Computed values

intermetallic Zr10CrW in P-1, #2 / PBEsol+DMFT / electronic heat capacity coefficient γ: 42.55 mJ/(mol K²)
NiRhAsO6 in P-31c, #163 / r²SCAN+U / energy above hull: 86 meV/atom / states at Fermi level: 0.13 per eV per atom / unenhanced Sommerfeld coefficient: 2.88 mJ/(mol K²) / density: 6.08 g/cm³
intermetallic Sc4FeAu3 in P4/mmm, #123 / r2SCAN / energy above hull: 75 meV/atom / cohesive energy: 4.51 eV/atom / states at Fermi level: 0.82 per eV per atom / unenhanced Sommerfeld coefficient: 15.52 mJ/(mol K²) / density: 9.19 g/cm³ / formation energy with spin-orbit coupling: -0.654 eV/atom
hafnium niobium vanadium telluride (HfNbVTe6) in P3m1, #156 / PBEsol+DMFT / electronic heat capacity coefficient γ: 28.530 mJ/(mol K²)
Nb4SiC2S in P-6m2, #187 / r2SCAN / energy above hull: 65 meV/atom / cohesive energy: 6.84 eV/atom / states at Fermi level: 0.42 per eV per atom / unenhanced Sommerfeld coefficient: 7.92 mJ/(mol K²) / density: 6.83 g/cm³
intermetallic GdCoGa5 in P4/mmm, #123 / r²SCAN+DMFT at 600 K with a fixed double counting / magnetic ions' share of the states at the poorer edge of the gap by DMFT, taken as 0 if there is no gap or a wide band sets it: 0.00 % / electronic heat capacity coefficient by DMFT: 4.83 mJ/(mol K²)
intermetallic TiWMoCo in Imm2, #44 / PBEsol+DMFT / electronic heat capacity coefficient γ: 15.544 mJ/(mol K²)
thulium copper sulfide (TmCuS2) in Pnma, #62 / r2SCAN / vibrational entropy (50 K): 18.0 J/(mol K) / vibrational entropy (100 K): 49.6 J/(mol K) / vibrational entropy (200 K): 100.8 J/(mol K) / vibrational entropy (298 K): 136.4 J/(mol K) / vibrational entropy (600 K): 203.2 J/(mol K) / vibrational entropy (1000 K): 253.6 J/(mol K)
intermetallic Ir2NbGa in P4/mmm, #123 / r2SCAN / energy above hull: 23 meV/atom / cohesive energy: 6.49 eV/atom / states at Fermi level: 0.39 per eV per atom / unenhanced Sommerfeld coefficient: 3.68 mJ/(mol K²) / density: 15.33 g/cm³ / formation energy with spin-orbit coupling: -0.594 eV/atom
YNiB4 in I4/mmm / r2SCAN / vibrational entropy (50 K): 3.0 J/(mol K) / vibrational entropy (100 K): 16.2 J/(mol K) / vibrational entropy (200 K): 51.6 J/(mol K) / vibrational entropy (298 K): 85.2 J/(mol K) / vibrational entropy (600 K): 165.6 J/(mol K) / vibrational entropy (1000 K): 235.8 J/(mol K)
MgCu2-type ScAl2 / r2SCAN / energy above hull: 0.0 meV/atom / cohesive energy: 4.27 eV/atom / states at Fermi level: 0.57 per eV per atom / unenhanced Sommerfeld coefficient: 4.02 mJ/(mol K²) / density: 3.05 g/cm³; vs lab value: density = 3.017 g/cm³ (X-ray density)
Ti2AgSn in P4/mmm / r2SCAN / energy above hull: 58 meV/atom / cohesive energy: 4.10 eV/atom / states at Fermi level: 0.29 per eV per atom / unenhanced Sommerfeld coefficient: 2.72 mJ/(mol K²) / density: 7.35 g/cm³ / formation energy with spin-orbit coupling: -0.230 eV/atom